Simulation summary

According to r2SCAN, Sr$_3$SnBr$_4$F$_4$ (space group P4mm, no. 99) has a hole eff. mass (ab plane) of 0.87 m_e. According to r2SCAN, CaPd2Bi (space group Fm-3m) has a shortest Ca–Pd bond length of 2.98 angstrom and a shortest Pd–Bi bond length of 2.98 angstrom. According to r2SCAN, a (001)-oriented Ti$_4$WGe$_5$Sb$_5$ surface (space group P4/n, no. 85) has a surface energy γ of 0.87 J/m^2. According to r2SCAN, YScCSe (space group P$\bar{3}$m1, no. 164) has a shortest Sc–C bond length of 2.41 angstrom, a shortest Y–C bond length of 2.50 angstrom and a shortest Sc–Se bond length of 2.78 angstrom. At the HSE06 level, CaZnMn(AsO$_4$)$_2$(OH)·H$_2$O (space group P1, no. 1) shows a calculated smallest direct gap of 3.53 eV. According to r2SCAN+U+rVV10 shifted to the HSE06 gap, NaPb$_2$CrCl$_8$ (space group P2/m, no. 10) has a static refractive index n(0) of 1.98, an optical dielectric constant of 3.91, a n(589 nm) of 2.06, an optical birefringence (λ → ∞) of 0.009, a birefringence at 589 nm of 0.022 and an Abbe number (ν$_d$) of 15. According to EAM (force field), TiMo6 (space group Fmmm) (remark: without LO-TO splitting) has a maximum zone-center phonon frequency (no LO-TO splitting) of 287 cm-1. At the PBEsol+D3(BJ) level, MgO2 (space group Pa-3) shows a softest optical mode frequency at q = 0 (negative if unstable) of 216.1 cm-1, an average high-frequency dielectric constant of 3.053, a mean long-wavelength refractive index of 1.747 and a linear birefringence (e-ray index minus o-ray index) of 0.000. At the PBEsol+DMFT level, LiTiPO (space group Pmma, no. 51) shows a largest long-lived d-shell local moment in the paramagnetic state of 0.000 μ_B and a largest instantaneous d-shell magnetic moment of 1.368 μ_B. At the r2SCAN level, Zr2NiSi2 (space group C2/m) shows a bulk modulus B$_0$ of 164 GPa. According to r2SCAN, a (111)-oriented half-Heusler ScPtBi surface (outermost layer Sc, subsurface Pt) has an E$_{vac}$ − E$_F$ of 3.43 eV. According to r2SCAN+rVV10 shifted to the HSE06 gap, Rb3LaEr2Te6 (space group C2/m) has a RI (λ = 589 nm, ⊥ ab plane) of 2.54, a refractive index for 589 nm light polarised parallel to the b-axis of 2.80 and a RI at 589 nm (along a) of 2.80. At the r2SCAN level, MgPt$_2$P (space group Pnma, no. 62) shows a Drude plasma frequency of 2.83 eV, an rms Fermi velocity ⟨v_F²⟩^(1/2) of 4.82 ×10⁵ m/s, a ρ·λ of 32.3 ×10⁻¹⁶ Ω m², a minimum unscreened plasma frequency of 1.58 eV, a maximum plasma frequency of 3.77 eV and a best-axis ρλ of 19.1 ×10⁻¹⁶ Ω m². According to r2SCAN+rVV10, BaAg$_8$Se$_6$ (space group R$\bar{3}$, no. 148) has an average atomic basin volume of silver from Bader analysis of 19.4 Å^3, an average atomic basin volume of barium from Bader analysis of 27.4 Å^3 and an average atomic basin volume of selenium from Bader analysis of 30.8 Å^3. At the HSE06 level, a (01$\bar{1}$1)-oriented α-Mg$_3$Bi$_2$ surface (space group P$\bar{3}$m1, no. 164) (outermost layer Bi, subsurface Mg, from the bulk band edges) shows a conduction band minimum below the vacuum level of 4.42 eV. According to r2SCAN, Ba 3d core-level photoemission in ordered Ba$_{0.875}$Sr$_{0.125}$TiO$_3$ (space group I4mm, no. 107) (reference: barium, in space group 229) has a binding energy E$_B$ (E$_{VBM}$ = 0) of 777.35 eV, a ΔBE of -3.15 eV, a core-level shift in the initial-state approximation of -4.89 eV and a final-state contribution to the core-level shift of 1.73 eV. According to r2SCAN, KBa$_3$TaO$_6$ (space group R$\bar{3}$c, no. 167) has an electric field gradient V$_{zz}$ at O of -1.00 ×10²¹ V/m², an O quadrupolar asymmetry parameter η$_Q$ of 0.70, a size of the O NMR quadrupolar coupling C$_Q$ of 0.618 MHz and a highest O NQR frequency of 0.172 MHz. According to DD-RSH-CAM, the point defect V$_{\mathrm{O}}$ in ilmenite-type ZnGeO$_3$ (space group R$\bar{3}$, no. 148) (remark: further charges may be stable) has a (0/2+) charge transition level above the VBM of 4.35 eV and a (0/2+) charge transition level below the CBM of 1.49 eV. According to r2SCAN, diffusion of interstitial phosphorus in zinc blende ZnS (q=-1) (remark: this method missed its lab check) has a migration energy barrier for 3D percolation of 0.83 eV. According to r2SCAN+U, with faces that a learned potential relaxed and DFT didn't, Ca4Fe3CrO10 (space group P21/c) has a formation energy of a 5 nm nanoparticle from MLIP-relaxed slabs (no DFT relaxation) of -2.399 eV per atom. According to PET-OMAD-S (machine-learned potential), Al$_5$N$_2$PAs$_2$ (space group R3m, no. 160) has a softest optical mode frequency at q = 0 (negative if unstable) of 49.10 cm-1. At the r2SCAN+rVV10 with HSE06 band edges level, Ba$_5$Sb$_4$ (100) on a ZnIn$_2$Te$_4$ (100) substrate shows a VBM of Ba$_5$Sb$_4$ relative to ZnIn$_2$Te$_4$ of 0.67 eV and a CBM of Ba$_5$Sb$_4$ relative to ZnIn$_2$Te$_4$ of -0.07 eV. At the r2SCAN+rVV10 level, Cs$_2$TlCd$_2$Cl$_7$ (space group I4/mmm, no. 139) shows a 5p-projected electron count per Cs site in the occupied bands of 6.0, an occupied Cs 5p band center relative to the valence band maximum of -6.17 eV, a 6s-projected electron count per Tl site in the occupied bands of 2.0, an occupied Tl 6s band center relative to the valence band maximum of -2.74 eV, a 6p-projected electron count per Tl site in the occupied bands of 0.6 and a 4d-projected electron count per Cd site in the occupied bands of 10. According to r2SCAN, YMg6Ag6 (space group Immm) has a number of interstitial electrons per formula unit of 0.04.